Calculated properties

Bi$_{2}$NiCu$_{3}$Au$_{2}$ (Amm2, no. 38)
functional: HSE12+SOC
cell volume: 279.0 Å³
number of atoms in the cell: 16
volume per atom: 17.44 Å³

nickel hexathiohypodiphosphate (C2/m, no. 12)
functional: r2SCANh
cell volume (20 atoms): 392.2 Å³

BiSbS$_{3}$ (Pnma, no. 62)
functional: r2SCAN+rVV10
unit cell volume: 531.8 Å³
number of formula units Z: 4

C$_{22}$H$_{10}$Cl$_{4}$N$_{2}$ (P$\bar{1}$, no. 2)
functional: HSE06+D3
unit cell volume (Z = 1): 481.3 Å³
volume per atom: 12.67 Å³